{"formula": "monoclinic La3NPBi", "sg": "#11", "xc": "PET-OMat-S (machine-learned potential)", "unit cell volume [Å³]": 376.3, "number of atoms in the cell": 12, "volume per atom [Å³]": 31.36}
{"formula": "WAl6Ge", "sg": "Pm-3", "xc": "r²SCAN", "unit cell volume [Å³]": 124.7, "number of formula units Z": 1}
{"formula": "CuAu-type In0.5Ga0.5P", "xc": "GGA-PBE", "unit cell volume (4 atoms) [Å³]": 94.01}
{"formula": "rhombohedral Bi2Te3", "sg": "#166", "xc": "r2SCAN+rVV10", "unit cell volume (hexagonal axes, Z = 3) [Å³]": 525.9}
{"formula": "hexagonal LaNbGe3", "sg": "#194", "xc": "SevenNet-0 (machine-learned potential)", "unit cell volume [Å³]": 210.4, "number of formula units Z": 2, "volume per atom [Å³]": 21.04}
{"formula": "cementite-type Co3C", "xc": "PET-OMat-S (machine-learned potential)", "unit cell volume [Å³]": 145.8, "number of atoms in the cell": 16, "volume per atom [Å³]": 9.114}
{"formula": "fcc Pd", "xc": "PET-OMat-S (machine-learned potential)", "unit cell volume (4 atoms) [Å³]": 61.31}
{"formula": "antiperovskite Ca3SnN", "xc": "r2SCAN+rVV10", "unit cell volume [Å³]": 115.3, "number of formula units Z": 1}
{"formula": "cubic LiPd2Si", "sg": "#225", "xc": "GGA-PBE", "unit cell volume (Z = 4) [Å³]": 210.7}
{"formula": "monoclinic Sr2Ca4TeSe5", "sg": "#5", "xc": "r²SCAN", "unit cell volume [Å³]": 690.5, "number of atoms in the cell": 24}
{"formula": "rhombohedral TbCo12B6", "sg": "#166", "xc": "r²SCAN", "unit cell volume (hexagonal axes, Z = 3) [Å³]": 556.3, "volume per atom [Å³]": 9.760}
{"formula": "omega-Nb", "sg": "P6/mmm", "xc": "SCAN", "unit cell volume (3 atoms) [Å³]": 54.59, "volume per atom [Å³]": 18.20}
{"formula": "orthorhombic Na2MgCl4", "sg": "#55", "xc": "r²SCAN", "unit cell volume [Å³]": 310.5, "number of formula units Z": 2}
{"formula": "tetragonal ZrPt5Ag2", "sg": "#139", "xc": "HSE", "unit cell volume (16 atoms) [Å³]": 259.8}
{"formula": "monoclinic Cs3SmHo2S6", "sg": "#12", "xc": "r2SCAN+rVV10", "unit cell volume (24 atoms) [Å³]": 691.0}
{"formula": "Ga3AsPSb", "sg": "P1", "xc": "PBEsol+D3", "unit cell volume [Å³]": 141.5, "number of formula units Z": 1}
{"formula": "double perovskite Sr2GaTaO6", "sg": "#225", "xc": "PET-OMat-S+D3(BJ) (machine-learned potential)", "unit cell volume (Z = 4) [Å³]": 499.4}
{"formula": "orthorhombic YPaPt2", "sg": "#26", "xc": "r²SCAN", "unit cell volume [Å³]": 176.2, "number of formula units Z": 2, "volume per atom [Å³]": 22.02}
{"formula": "trigonal HgZn3S3Te", "sg": "#156", "xc": "GGA-PBEsol", "unit cell volume [Å³]": 182.4, "number of atoms in the cell": 8}
{"formula": "hexagonal LiAuS", "sg": "#194", "xc": "GGA-PBEsol", "unit cell volume (6 atoms) [Å³]": 105.0}
{"formula": "cubic RhNi7", "sg": "#225", "xc": "r²SCAN", "unit cell volume (Z = 4) [Å³]": 353.7}
{"formula": "tetragonal BaSrHfTiO6", "sg": "#129", "xc": "r²SCAN", "unit cell volume [Å³]": 267.1, "number of atoms in the cell": 20}
{"formula": "hexagonal Ca2Ni6P3", "sg": "#189", "xc": "r²SCAN", "unit cell volume (Z = 1) [Å³]": 153.9, "volume per atom [Å³]": 13.99}
{"formula": "monoclinic Ga4SeS3", "sg": "#12", "xc": "rVV10", "unit cell volume [Å³]": 746.6, "number of formula units Z": 4, "volume per atom [Å³]": 23.33}
{"formula": "monoclinic Si", "sg": "#12", "xc": "MACE-MPA-0 (machine-learned potential)", "unit cell volume [Å³]": 339.2, "number of atoms in the cell": 16, "volume per atom [Å³]": 21.20}
{"formula": "alpha-BiFeO3", "xc": "GGA-PBE", "unit cell volume (hexagonal axes, Z = 6) [Å³]": 383.2, "volume per atom [Å³]": 12.77}
{"formula": "monoclinic TcPoF6", "sg": "#12", "xc": "r2SCAN+rVV10", "unit cell volume [Å³]": 248.3, "number of formula units Z": 2}
{"formula": "hexagonal V3GaC2", "sg": "#194", "xc": "r²SCAN", "unit cell volume (Z = 2) [Å³]": 129.9}
{"formula": "tetragonal Zr2TiGa3", "sg": "#123", "xc": "HSE", "unit cell volume (Z = 1) [Å³]": 107.0}
{"formula": "distorted 1T-NbTe2", "xc": "MACE-MPA-0 (machine-learned potential)", "unit cell volume [Å³]": 497.2, "number of atoms in the cell": 18}
{"formula": "orthorhombic Be5Ge2Si3N10", "sg": "#33", "xc": "r²SCAN", "unit cell volume [Å³]": 693.6, "number of formula units Z": 4}
{"formula": "tetragonal ordered GeS0.2Se0.8", "sg": "#87", "xc": "GGA-PBEsol", "unit cell volume [Å³]": 419.0, "number of atoms in the cell": 20}